formula  functional  shortest distance across [Å]  interface dipole [eV]
tantalum nitride (10-10) (P-6m2) on top of hexagonal copper aluminum oxide (10-10)  r²SCAN+rVV10  2.11  0.70
Pm-3m LaCd(110) on Pmc21 ScAlN2(110) [wurtzite (10-10)]  r²SCAN+rVV10  2.30  0.884
zirconium monosulfide (001) on top of calcium metaantimonate (10-12)  r²SCAN+rVV10  1.83  -0.700
AuSn(10-10) on top of zinc tin arsenide (110)  r²SCAN+rVV10  2.59  -0.31